DFT results

Q: What does PBEsol+DMFT give for Ti$_3$Ru$_2$PtFe$_3$Al$_3$ [Imm2]?
A: The Sommerfeld constant is 28.27 mJ/(mol K²).

Task: estimate the PBEsol+DMFT result for NbAl$_8$ [I4/mmm].
Answer: Sommerfeld constant 14.535 mJ/(mol K²)

Task: estimate the PBEsol+DMFT result for ZrRuZnIn [F$\bar{4}$3m].
Answer: Sommerfeld constant 9.380 mJ/(mol K²)

Q: What does PBEsol+DMFT give for NiAs-type niobium monosulfide (NbS) [P6$_3$/mmc]?
A: The Sommerfeld constant is 3.528 mJ/(mol K²).

Q: What does PBEsol+DMFT give for YCo$_2$Sn [I4/mmm] (in the unit cell of YRh$_2$Sn)?
A: The Sommerfeld constant is 19.812 mJ/(mol K²).

Task: estimate the PBEsol+DMFT result for TiAlSi [P$\bar{6}$2m] (in the unit cell of ScAlSi).
Answer: Sommerfeld constant 7.992 mJ/(mol K²)

Task: estimate the PBEsol+DMFT result for the RuBiO$_4$(001) surface [P2$_1$/c] (3.7 Å slab).
Answer: Sommerfeld constant 7.158 mJ/(mol K²)

Q: What does PBEsol+DMFT give for VTi$_4$S$_6$Se$_4$ [P3m1]?
A: The Sommerfeld constant is 27.25 mJ/(mol K²).